Calculated properties

Compound & Space group & Functional & Unit-cell volume (16 atoms) [Å³] \\
\hline
Ru1 Sc1 Sn2 & Cmcm & DFT-r2SCAN & 323.8 \\